{"formula": "cubic Y2MnSe4", "sg": "Fd-3m, No. 227", "xc": "PBE", "unit-cell volume (56 atoms) [Å³]": 1560}
{"formula": "manganese aluminium boride MAB phase", "xc": "PBEsol", "unit-cell volume (10 atoms) [Å³]": 88.29}
{"formula": "GdAu", "sg": "Pm-3m", "xc": "PBE", "unit-cell volume [Å³]": 48.50, "number of atoms in the cell": 2}
{"formula": "tetragonal CsRb2NpF8", "sg": "I-4m2, No. 119", "xc": "r2SCAN", "unit-cell volume (24 atoms) [Å³]": 483.1, "volume per atom [Å³]": 20.13}